{"compound": "monoclinic O9Pb3Ti2Zr", "space_group": "Pm", "method": "r2SCAN", "unit cell volume [Å³]": 201.7, "number of formula units Z": 1}
{"compound": "wurtzite BP", "space_group": "P63mc", "method": "GFN1-xTB (tight binding)", "unit cell volume [Å³]": 47.93, "number of atoms in the cell": 4}
{"compound": "monoclinic Mo4S3Se4Te", "space_group": "Cm", "method": "PBE+D3(BJ)", "unit cell volume [Å³]": 464.5, "number of formula units Z": 2}
{"compound": "cubic AgMg2Sc", "space_group": "F-43m", "method": "vdW-DF3-opt1", "unit cell volume (Z = 4) [Å³]": 312.6}